Computed values

Calculations on β-Y(BH4)3 with r2SCAN meta-GGA yield a cell volume V (Z = 8) of 1329 Å³.

Calculations on Hf3SnC2 [P63/mmc] with r2SCAN meta-GGA yield a cell volume V of 187.9 Å³ and a number of formula units Z of 2.